Ge2Si (space group No. 12); GFN1-xTB (tight binding); unit cell volume (12 atoms): 282.3 Å³; volume per atom: 23.53 Å³
GeSi3O8 (space group No. 5); MACE-MPA-0 (machine-learned potential); unit cell volume: 376.9 Å³; number of formula units Z: 2
gamma-InSe (space group R3m); r2SCAN+D3(BJ); unit cell volume (hexagonal axes, Z = 6): 354.8 Å³
SnTaMoSe6 (space group P3m1); rev-vdW-DF2; unit cell volume: 204.2 Å³; number of formula units Z: 1; volume per atom: 22.69 Å³
FeP2O7 (space group No. 14); r2SCAN+U; unit cell volume: 555.6 Å³; number of atoms in the cell: 40
ScCoGa5 (space group No. 123); PBE; volume of the unit cell (7 atoms): 114.2 Å³
Mg2YBiO6 (space group No. 146); SevenNet-l3i5 (machine-learned potential); unit cell volume (hexagonal axes): 381.3 Å³; number of formula units Z: 3; volume per atom: 12.71 Å³
HfPdNiAl (space group No. 216); LDA; unit cell volume (16 atoms): 232.5 Å³
WPt2 (space group No. 139); r²SCAN; unit cell volume: 92.04 Å³; number of atoms in the cell: 6
MgCd3Te4 (space group No. 215); PBEsol; unit cell volume (8 atoms): 272.0 Å³
WRuIr2Pt (space group No. 11); r²SCAN; unit cell volume: 144.9 Å³; number of formula units Z: 2
ScAlGe (space group Cmcm); PBE; conventional cell volume: 218.0 Å³; number of formula units Z: 4
CsMgIrCl6 (space group No. 149); HSEsol; unit-cell volume: 263.7 Å³; number of formula units Z: 1
Li2SrTiSe4 (space group Fddd); PBE; cell volume: 1626 Å³; number of atoms in the cell: 64
Mn (space group No. 166); r2SCAN-L; cell volume (hexagonal axes): 95.44 Å³; number of atoms in the cell: 9; volume per atom: 10.60 Å³
Ba2SrSeO6 (space group No. 225); AM05; unit-cell volume (Z = 4): 593.7 Å³
Li4NiV3(PO4)4 (space group No. 6); r2SCAN+U; volume of the conventional unit cell (28 atoms): 287.3 Å³; volume per atom: 10.26 Å³
Na2In2Se3S (space group Cm); PET-OMAD-S (machine-learned potential); cell volume: 368.7 Å³; number of formula units Z: 2
Au2B (space group No. 194); optPBE-vdW; cell volume V: 89.75 Å³; number of atoms in the cell: 6; volume per atom: 14.96 Å³
AgFeO2 (space group No. 122); HSE06; conventional cell volume (Z = 4): 223.9 Å³; volume per atom: 13.99 Å³
Y2Au3Al5 (space group No. 72); r²SCAN; unit cell volume (Z = 4): 774.4 Å³
Hf2ZrC2N (space group P-3m1); PET-OMAD-S (machine-learned potential); unit cell volume: 72.78 Å³; number of formula units Z: 1; volume per atom: 12.13 Å³
zinc blende SiGe; PET-OMat-S (machine-learned potential); cell volume V: 175.6 Å³; number of formula units Z: 4
AgCu2AsTe4 (space group I-42m); r²SCAN; unit cell volume (Z = 2): 448.3 Å³; volume per atom: 28.02 Å³
KWO3F (space group No. 174); r²SCAN; unit cell volume (36 atoms): 577.1 Å³; volume per atom: 16.03 Å³
Zr2SnC MAX phase (space group P63/mmc); r²SCAN; volume of the conventional unit cell (8 atoms): 144.6 Å³; volume per atom: 18.08 Å³
Ga2NAs (space group No. 115); PBEsol; unit cell volume: 65.61 Å³; number of atoms in the cell: 4; volume per atom: 16.40 Å³
LaTa2SbO9 (space group No. 63); r2SCAN+D4; cell volume V: 694.7 Å³; number of atoms in the cell: 52
MgAg2In (space group No. 225); r²SCAN; volume of the conventional unit cell (Z = 4): 299.5 Å³; volume per atom: 18.72 Å³
TcO3F (space group No. 14); r2SCAN+rVV10; unit cell volume: 260.0 Å³; number of formula units Z: 4; volume per atom: 13.00 Å³
Li3B2Cl9 (space group No. 4); r²SCAN; unit cell volume: 642.0 Å³; number of atoms in the cell: 28
PuAs (space group Fm-3m); r2SCAN+rVV10; unit cell volume: 207.9 Å³; number of formula units Z: 4